Calculated properties

[HSE06] InScK2O4 (space group P-6m2): unit-cell volume (16 atoms) = 226.4 Å³
[PBEsol] Ta5Se4 (space group I4/m): volume of the unit cell = 325.9 Å³, number of atoms in the cell = 18
[PBE0] half-Heusler SnPtMn (space group F-43m): volume of the conventional unit cell (12 atoms) = 244.7 Å³
[HISS] PbTi (space group Cmcm): unit cell volume = 171.4 Å³, number of formula units Z = 4
[PET-OMat-S (machine-learned potential)] Cs2S (space group Fm-3m): unit-cell volume (12 atoms) = 557.7 Å³, volume per atom = 46.47 Å³
[optB88-vdW] CuSr (space group R-3m): unit-cell volume (hexagonal axes) = 374.3 Å³, number of atoms in the cell = 12
[PBEsol] AlInSb2 (space group P-4m2): conventional cell volume = 126.6 Å³, number of formula units Z = 1
[PET-OMat-S (machine-learned potential)] Lu2Si2O7 (space group C2/m): cell volume V (Z = 2) = 279.2 Å³
[r2SCAN] Co3Ti3Ge2Si (space group P-6): volume of the conventional unit cell (Z = 1) = 119.2 Å³, volume per atom = 13.24 Å³
[r²SCAN+rVV10] YPbLiCl6 (space group P-31c): unit cell volume (Z = 2) = 475.7 Å³, volume per atom = 26.43 Å³
[PBEsol] ordered Ti0.25Zr0.75O2 (space group C222): unit cell volume (24 atoms) = 324.7 Å³
[LDA] GeBi2Sb2Se7 (space group P3m1): volume of the conventional unit cell (12 atoms) = 305.5 Å³, volume per atom = 25.46 Å³
[HISS] MgHg3ZnTe5 (space group R3m): cell volume (hexagonal axes) = 994.9 Å³, number of formula units Z = 3
[r2SCAN] Al3RuLa (space group Pm-3m): unit-cell volume (Z = 1) = 104.4 Å³
[SCAN] MoSi (space group P213): cell volume = 114.0 Å³, number of formula units Z = 4
[PBEsol] RhIrO4 (space group Pmn21): cell volume V (12 atoms) = 125.2 Å³